Computed values

tetragonal Fe2PCl (space group #99) was studied in r²SCAN+rVV10 (remark: another spin order may be lower), where its net moment equals 5.19 μB/formula unit.
tetragonal TaNb2B3O12 (space group #141) was studied in r2SCAN meta-GGA, where its net moment equals 0.00 μB/formula unit.
orthorhombic barium neodymium gallium oxide (BaNdGaO4) (space group #19) was studied in HSEsol (remark: 4f moments left out), where its net moment equals 0.00 μB/formula unit.
orthorhombic Sr2H2(BH4)I (space group #25) was studied in r2SCAN meta-GGA, where its net moment equals 0.00 μB/formula unit.
Within HSE06 hybrid DFT, tetragonal Pt-Au-Ni compound Pt4AuNi5 (space group #123) is found to have a net moment of 7.03 μB/formula unit.
Within r2SCAN meta-GGA, tetragonal Ti-Hg-Zn compound Ti4Hg4Zn3 (space group #139) is found to have a net moment of 0.00 μB/formula unit.
Within r2SCAN meta-GGA, orthorhombic Sr-Ir-Ga compound SrIr2Ga3 (space group #63) is found to have a net moment of 0.00 μB/formula unit.
Sr3Al2O6 (space group R-3c) was studied in HSE06 hybrid DFT, where its net moment equals 0.00 μB/formula unit.
Within r²SCAN+U, rhombohedral calcium vanadium oxide (Ca3V17O20) (space group #166) is found to have a net moment of 3.00 μB/formula unit.
cubic Li-Cu compound LiCu (space group #221) was studied in r²SCAN+rVV10, where its net moment equals 0.00 μB/formula unit.
Within r²SCANh, Ga2GeO5 (space group Pnnm) is found to have a net moment of 0.00 μB/formula unit.
Within r2SCAN meta-GGA, cubic zirconium carbide (Zr4C3) (space group #214) is found to have a net moment of 0.00 μB/formula unit.
triclinic zirconium molybdenum oxide (ZrMo2O5) (space group #2) was studied in r2SCAN meta-GGA, where its net moment equals 0.03 μB/formula unit.
cubic RbKNaCuF6 (space group #216) was studied in LDA+U (remark: another spin order may be lower), where its net moment equals 2.0 μB/formula unit.
monoclinic LiFeSi4O10 (space group #13) was studied in r²SCAN+U (remark: the magnetic order is undecided), where its net moment equals 5.00 μB/formula unit.
Within mBEEF, Ba3IrO6 (space group C2/m) (remark: other calculations of this phase find no net moment) is found to have a net moment of 3.0 μB/formula unit.